First-principles data

| Formula | Symmetry | System | Functional | Minimum optical phonon frequency ω_min at the Γ point (imaginary modes negative) [cm^-1] |
|---|---|---|---|---|
| zinc-blende GaAs | F-43m | +1.2% uniaxial strain along [110] | DFT (LDA) | 268.1 |